{"formula": "Ag1 Al2 Bi1 O12 Ti2 Y2", "sg": "P1", "xc": "MS2", "total magnetic moment per formula unit [μB]": 0.00}
{"formula": "Cu2InGaO4", "sg": "R-3m", "xc": "r2SCAN", "total magnetic moment per formula unit [μB]": 0.00}
{"formula": "Cl6 Ge1 Mn1 Tl2", "sg": "R-3", "xc": "HISS", "remark": "not the ground state", "total magnetic moment per formula unit [μB]": 5.0}
{"formula": "Co2 O4 Pd1 Si1", "sg": "Fmm2", "xc": "r2SCAN", "remark": "another spin order may be lower", "total magnetic moment per formula unit [μB]": 6.0}
{"formula": "As4 Ba2 Fe2 O1 Zr2", "sg": "I4/mmm", "xc": "r2SCAN", "total magnetic moment per formula unit [μB]": 0.00}
{"formula": "As1 Rb1 Se3 Sn1", "sg": "Cm", "xc": "r2SCAN+rVV10", "total magnetic moment per formula unit [μB]": 0.00}
{"formula": "Cu2 Ni1 O4 Ti1", "sg": "P2/c", "xc": "r2SCAN+U", "total magnetic moment per formula unit [μB]": 0.00}
{"formula": "S8 Ta1 Ti2 V1", "sg": "Cmm2", "xc": "HSE06", "remark": "another spin order may be lower", "total magnetic moment per formula unit [μB]": 1.81}
{"formula": "Cu1 Lu1 Pb1 S3", "sg": "Cmcm", "xc": "r2SCAN+rVV10", "total magnetic moment per formula unit [μB]": 0.00}
{"formula": "KFeCrV2O8(OH)", "sg": "P21/m", "xc": "r2SCAN", "remark": "the magnetic order is undecided", "total magnetic moment per formula unit [μB]": 2.00}
{"formula": "Fe1 Nb1 O6 Sn2", "sg": "Pmm2", "xc": "r2SCAN", "remark": "another spin order may be lower", "total magnetic moment per formula unit [μB]": 5.00}
{"formula": "Na2NiPoO6", "sg": "P-31c", "xc": "r2SCAN+U", "total magnetic moment per formula unit [μB]": 0.00}
{"formula": "Ag2 N2 Ti3", "sg": "R-3m", "xc": "r2SCAN", "total magnetic moment per formula unit [μB]": 0.00}
{"formula": "Br8 In2 Pa1 Pb1", "sg": "P2/m", "xc": "r2SCAN+rVV10", "total magnetic moment per formula unit [μB]": 1.00}
{"formula": "Cu2 Mn1 S4 Sn1", "sg": "I-4", "xc": "r2SCAN", "remark": "not the ground state", "total magnetic moment per formula unit [μB]": 5.00}
{"formula": "Mn4 Nb1 Zr1", "sg": "F-43m", "xc": "PBEsol", "total magnetic moment per formula unit [μB]": 2.81}
{"formula": "Co1 Cu1 Mn2 Se4", "sg": "P-42m", "xc": "r2SCAN-L", "remark": "doubtful; another spin order may be lower", "total magnetic moment per formula unit [μB]": 6.0}
{"formula": "Cr1 O3 Tl1", "sg": "Pnma", "xc": "r2SCAN", "total magnetic moment per formula unit [μB]": 0.00}
{"formula": "Cr4 Pd1", "sg": "I4/m", "xc": "optB86b-vdW", "total magnetic moment per formula unit [μB]": 0.00}
{"formula": "Co1 Cu2 Pt2", "sg": "R3m", "xc": "PBEsol", "remark": "another spin order may be lower", "total magnetic moment per formula unit [μB]": 1.95}
{"formula": "As1 Ba1 O5 Ta1", "sg": "Pnma", "xc": "r2SCAN", "total magnetic moment per formula unit [μB]": 0.00}
{"formula": "Al4 Pr1 Sm1 Th1", "sg": "Pmmn", "xc": "r2SCAN", "remark": "4f moments left out", "total magnetic moment per formula unit [μB]": 1.02}
{"formula": "C2 N4 Th1", "sg": "Fddd", "xc": "r2SCAN", "total magnetic moment per formula unit [μB]": 0.00}
{"formula": "Ni1 Sb2 Zn1", "sg": "P-3m1", "xc": "r2SCAN", "total magnetic moment per formula unit [μB]": 0.00}
{"formula": "C5 Cr7", "sg": "Cmcm", "xc": "r2SCAN", "total magnetic moment per formula unit [μB]": 0.00}
{"formula": "Cd1 Li2 Se4 Si1", "sg": "Pmn2_1", "xc": "r2SCAN+rVV10", "total magnetic moment per formula unit [μB]": 0.00}
{"formula": "YFeO3", "sg": "R-3c", "xc": "LAK", "remark": "other calculations of this phase find no net moment", "total magnetic moment per formula unit [μB]": 4.88}
{"formula": "Ag2 Nb1 O6 Ta1", "sg": "R3", "xc": "r2SCANh", "total magnetic moment per formula unit [μB]": 0.00}
{"formula": "InCrSbO6", "sg": "P42nm", "xc": "r2SCAN+U", "total magnetic moment per formula unit [μB]": 2.00}
{"formula": "B1 Cu3 O5", "sg": "P2_1/c", "xc": "r2SCAN", "total magnetic moment per formula unit [μB]": 0.00}
{"formula": "KPb14MoS16", "sg": "I4/mmm", "xc": "r2SCAN+rVV10", "remark": "the magnetic order is undecided", "total magnetic moment per formula unit [μB]": 3.00}
{"formula": "Mn3 Ti2 Zr3", "sg": "C2", "xc": "r2SCAN", "total magnetic moment per formula unit [μB]": 2.5}